First-principles data

Calculations on V₂MnAl (Immm) with DFT-r2SCAN yield a distance to the convex hull of 53 meV atom⁻¹, an energy of cohesion of 4.31 eV atom⁻¹, an electronic density of states at the Fermi level N(EF) of 0.85 per eV per atom, a band value of the electronic specific heat coefficient of 8.00 mJ/(mol K²) and a crystal density of 5.59 g cm⁻³.
With DFT-r2SCAN, we obtain for NdCuAl₃ (I4mm) a distance to the convex hull of 0.0 meV atom⁻¹, an electronic density of states at the Fermi level N(EF) of 0.25 per eV per atom, a band value of the electronic specific heat coefficient of 2.90 mJ/(mol K²) and a crystal density of 5.08 g cm⁻³.
Calculations on K₆Hg₂O (Fm-3m) with DFT-r2SCAN yield a distance to the convex hull of 38 meV atom⁻¹, an energy of cohesion of 1.45 eV atom⁻¹, an electronic density of states at the Fermi level N(EF) of 0.59 per eV per atom, a band value of the electronic specific heat coefficient of 12.51 mJ/(mol K²), a crystal density of 3.07 g cm⁻³ and a ΔEf with SOC of -0.491 eV atom⁻¹.
Calculations on YCd₃ (Fm-3m) with DFT-r2SCAN yield a distance to the convex hull of 22 meV atom⁻¹, an energy of cohesion of 2.14 eV atom⁻¹, an electronic density of states at the Fermi level N(EF) of 0.31 per eV per atom, a band value of the electronic specific heat coefficient of 2.92 mJ/(mol K²) and a crystal density of 7.81 g cm⁻³.